DFT results

At the r2SCAN, for one domain at 0 K level, wurtzite LiBr shows an absolute c-axis piezoelectric strain coefficient d33 of 16.3 pC/N.